Calculated properties

fcc argon in Fm-3m, No. 225, at 4 GPa
functional: HSE06+D3
remark: doubtful
hole conductivity effective mass (directional harmonic mean): 1.628 mₑ

calcium hydride iodide in P4/nmm, No. 129
functional: r²SCAN+rVV10
modulus of rigidity: 17.3 GPa
Young modulus: 42.1 GPa
Poisson ratio: 0.21
D<sub>calc</sub>: 3.97 g/cm^3
K: 21.0 GPa
A<sub>U</sub>: 1.6
experiment: density 3.65 g/cm³ (PbClF type, 298 K)

La3AsS6 in Cmc21
functional: r²SCAN+rVV10 and r²SCAN
second-order elastic constant C<sub>11</sub>: 93.5 GPa
second-order elastic constant C<sub>12</sub>: 36.3 GPa
second-order elastic constant C<sub>13</sub>: 27.4 GPa
second-order elastic constant C<sub>22</sub>: 85.4 GPa
second-order elastic constant C<sub>23</sub>: 27.2 GPa
second-order elastic constant C<sub>33</sub>: 68.7 GPa

InO<sub>7</sub>SbY<sub>2</sub> in Imma, No. 74
functional: r²SCAN shifted to the HSE06 gap
static index of refraction (electronic only): 1.94
high-frequency dielectric constant ε<sub>∞</sub>: 3.76
n(589 nm): 1.97
Δn (long-wavelength limit): 0.002
birefringence at 589 nm: 0.002
Abbe's number: 41

In<sub>4</sub>Pd<sub>4</sub>Y<sub>3</sub> in Immm, No. 71
functional: r2SCAN
Y 4d partial density of states at the Fermi level per eV per Y atom: 0.93
Pd 4d partial density of states at the Fermi level per eV per Pd atom: 0.16
In 5s partial density of states at the Fermi level per eV per In atom: 0.052
In 5p partial density of states at the Fermi level per eV per In atom: 0.45

Pr2Fe17N3 in R-3m
functional: r2SCAN
ρ × λ (worst axis): 39.5 ×10⁻¹⁶ Ω m²
spin polarisation of the current: 34 %

C<sub>10</sub>H<sub>8</sub>Br<sub>2</sub>CdCl<sub>2</sub>N<sub>2</sub> in P2<sub>1</sub>/c, No. 14
functional: r²SCAN+rVV10
hole effective mass along a: 0.41 mₑ

Ba<sub>4</sub>Ga<sub>2</sub>O<sub>7</sub> in P2<sub>1</sub>/c, No. 14, carbon on the oxygen site, site 2a at 0 0 0
functional: HSE06
transition level (+4/+2) above E<sub>v</sub>: 2.17 eV
transition level (+4/+2) below E<sub>c</sub>: 2.88 eV
double donor level (+2/+1) above E<sub>v</sub>: 2.61 eV
double donor level (+2/+1) below E<sub>c</sub>: 2.43 eV
double acceptor level (-1/-2) above E<sub>v</sub>: 3.69 eV
double acceptor level (-1/-2) below E<sub>c</sub>: 1.36 eV